First-principles data

| compound | space group | case | method | remark | result |
|---|---|---|---|---|---|
| Ge2SnC2 | Ima2 | - | PET-MAD-S 1.6 (machine-learned potential) | - | E_form 0.71 eV per atom |
| chalcopyrite copper iron sulfide | - | - | vdW-DF-cx | in its own antiferromagnetic order | net magnetic moment μ 0.00 μ_B/atom |
| CsBe2UCl8 | R-3 | - | r2SCAN+U | - | spin splitting between the valence band edges 1.96 eV; spin splitting between the conduction band edges 0.73 eV |
| Ba3Zn | Cmcm | - | r2SCAN+rVV10 | - | on-site magnetic moment m_Zn -0.22 Bohr magnetons |
| Lu2Co(SO4)2(TeO3)2 | P-1 | - | r2SCAN+U | - | average Bader volume per Lu atom 11.8 Å³; average Bader volume per Co atom 8.9 Å³; average Bader volume per Te atom 20.6 Å³; average Bader volume per S atom 3.5 Å³; average Bader volume per O atom 15.4 Å³ |
| c-BN(001) covered by WB2 | - | - | r2SCAN with HSE06 band edges | this method failed its lab check | n-SBH 2.12 eV; p-SBH 3.66 eV |
| zirconium monosulfide | P4/nmm | evaluated at temperature T = 600 K | r2SCAN | - | median group velocity of heat-carrying phonons along the direction of lowest thermal conductivity 1.5 km s⁻¹; median lifetime of heat-carrying phonons along the direction of lowest thermal conductivity 0.94 ps |
| La2S3 | Ia-3 | - | r2SCAN+rVV10 | - | bulk elastic modulus 61 GPa |
| SrCaSn | Pnma | lanthanum substituting for calcium | HSE06 | - | charge-state transition level (1+/0) referenced to the VBM 0.67 eV; charge-state transition level (1+/0) under the CBM 0.00 eV |
| La4MgGa3 | P4/mmm | - | r2SCAN | - | N(EF) 0.77 per eV per atom |
| K4SiSe4 | P4_2/nmc | - | r2SCAN+SOC | - | SOC-induced valence-band spin splitting 0.00 meV; linear spin-splitting coefficient for holes 0.00 eV Å; conduction-electron spin splitting 0.00 meV; SOC-induced spin-splitting parameter α (conduction band) 0.00 eV Å |
| Ti3TaN2 | Cmcm | - | r2SCAN | - | unscreened Drude plasma frequency ħω_p 4.10 eV; minimum unscreened plasma energy over polarizations 3.08 eV; lowest plasmon frequency 14.94 eV; fraction of incident sunlight absorbed by an opaque specimen 45 %; visible light transmission (VLT) through a 10 nm film 23 %; width of the hyperbolic region 0.00 eV |